BiU3N4 (space group P4/mmm) was studied in r2SCAN, where its density of states at the Fermi level with spin-orbit coupling equals 0.46 per eV per atom.
Within HSE06, the (10-10) surface of β-MoSi2 (space group P6222) (ending in half a plane of Si over Mo, from the bulk band edges) is found to have a surface electron affinity of 3.74 eV.
ordered HgSe0.2Te0.8 (space group R3m) was studied in Stillinger-Weber (force field), where its lowest zone-center optical phonon frequency (negative if imaginary) equals 21.87 cm-1.
Within AM05, Sr2FeCuO6 (space group R-3) is found to have a magnetic moment per atom of 0.36 μB/atom.
Ta2W3Mo2 (space group R-3m) was studied in SCAN, where its V/N equals 16.0 Å^3/atom.
Within PBE0-1/3, C22H14N2O2S (space group C2/c) ((100) biaxial strain, ε = +1.6%) is found to have a calculated band-gap energy of 3.81 eV.
Within r2SCAN, Cd2P3I (space group C2/c) is found to have a shear modulus of 28.8 GPa, a Young modulus of 73.0 GPa, a Poisson's ratio (μ) of 0.27, a crystallographic density D_x of 5.08 g cm⁻³, a bulk modulus −V(∂P/∂V) of 51.4 GPa and an A^U of 0.21.
Within r2SCAN, Mg2Si2AsP3 (space group C2) is found to have a Pugh ratio (K/G) of 2.08, a longitudinal wave speed c_L of 6.85 km s⁻¹, a speed of sound (transverse waves) of 3.71 km s⁻¹, an average sound speed v_avg of 4.14 km s⁻¹, a Debye temp. of 443 K and a minimum phonon thermal conductivity of 1.0 W/m·K.